DFT results

When P8Te3 (R-3m) is calculated with r2SCAN+D4, the computed Eg is 0.00 eV. When SrUF₆ (Fm-3m, No. 225) is calculated with hybrid DFT (HSE06), the computed Eg is 3.62 eV. When Zn₂CoAsO₆ (C2/c, No. 15) is calculated with hybrid DFT (HSE06), the computed Eg is 4.24 eV. When Ba₂UN₃ (Cmme, No. 67) is calculated with hybrid DFT (HSE06), the computed Eg is 0.61 eV. When Fe₆SiN₂ (P-31m, No. 162) (at 15 gigapascals) is calculated with DFT-PBEsol, the computed Eg is 0.00 eV. When skutterudite Sn3Ir2S3 (R-3) is calculated with hybrid DFT (HSE06), the computed Eg is 1.31 eV. When unstrained ZnTiO3 (R-3) is measured, the band gap is 3.1 eV. We ran hybrid DFT (HSE06) on ZnTiO₃ (Pnma, No. 62) (keeping the CdTiO₃ lattice) and found that its computed Eg is 3.80 eV. We ran hybrid DFT (HSE06) on MnI₃ (C2/m, No. 12) and found that its computed Eg is 0.00 eV. We ran DFT (r2SCAN) on YTiAu2Ge2 (P3m1) (on the lattice of YScAu2Ge2) and found that its computed Eg is 0.00 eV. We ran hybrid DFT (HSE06) on BaThN₂ (P6₃/mmc, No. 194) and found that its computed Eg is 1.24 eV. When SrCeTi₂O₆ (I-42m, No. 121) is calculated with hybrid DFT (HSE06), the computed Eg is 0.00 eV. We ran WC on NaCl-type NpBi and found that its computed Eg is 0.00 eV. We ran PBE0 on SrCaAl₂Si₂O₈F₂ (C2, No. 5) (-1.5% (010) biaxial strain) and found that its computed Eg is 8.04 eV. When Ga0.25Al0.75As (alloy, F-43m) is measured, the band gap is 2.0 eV (300 K, indirect, Schottky barrier photoresponse). We ran G0W0 with spin-orbit coupling on GaAl3As4 (P-43m) and found that its computed Eg is 2.07 eV. We ran DFT-PBEsol on CrRh₄CuGa₂ (P4/mmm, No. 123) (at 7.5 gigapascals) and found that its computed Eg is 0.00 eV. When LuSeCl (Pmmn, No. 59) is calculated with DD-r2SCANH, the computed Eg is 3.73 eV.